DFT results

crystal & symmetry & method & remark & result \\
\hline
Ba4Mg3Li & P4/mmm & GGA-PBEsol & - & volume of the unit cell 317.8 Å³; number of atoms in the cell 8 \\
BaZnOTe & P63mc & r²SCAN & - & volume of the unit cell (8 atoms) 207.2 Å³ \\
Si2CO6 & C222 & MACE-MPA-0 (machine-learned potential) & - & volume of the unit cell (18 atoms) 212.9 Å³ \\
TiNi6Ga & P4/mmm & GGA-PBEsol & - & volume of the unit cell 88.84 Å³; number of atoms in the cell 8 \\
chalcopyrite zinc germanium arsenide & - & HISS & - & volume of the unit cell 356.9 Å³; number of atoms in the cell 16; volume per atom 22.30 Å³ \\
beta-uranyl oxide & - & SCAN & it relaxed far from the starting structure & volume of the unit cell (40 atoms) 604.0 Å³; volume per atom 15.10 Å³ \\
BiSbSSe2 & P2/m & HSE06+D3(BJ) & - & volume of the unit cell (Z = 2) 254.8 Å³ \\
HgMgC2O6 & R-3 & GGA-PBE & - & volume of the unit cell (hexagonal axes) 334.0 Å³; number of formula units Z 3; volume per atom 11.13 Å³ \\
Zr2P2S & P63/mmc & GGA-PBEsol & - & volume of the unit cell (10 atoms) 202.9 Å³ \\
AuCu3Li4 & P4/mmm & GGA-PBEsol & - & volume of the unit cell 103.4 Å³; number of formula units Z 1 \\
lithium zinc phosphide & F-43m & revPBE+D3 & - & volume of the unit cell 174.1 Å³; number of formula units Z 4; volume per atom 14.51 Å³ \\
Sc4BiTe3 & Pmmm & GGA-PBEsol & - & volume of the unit cell 199.4 Å³; number of atoms in the cell 8 \\
In6O & R-3m & HSE & - & volume of the unit cell (hexagonal axes, 42 atoms) 1285 Å³ \\
Ca122 & P-3m1 & LDA & not the ground state; doubtful & volume of the unit cell (Z = 1) 86.96 Å³ \\
sodium telluride & Pnma & GGA-PBE & - & volume of the unit cell 358.5 Å³; number of atoms in the cell 12; volume per atom 29.87 Å³ \\
Ca2ZrTiN4 & P4mm & vdW-DF-cx & - & volume of the unit cell 116.0 Å³; number of formula units Z 1 \\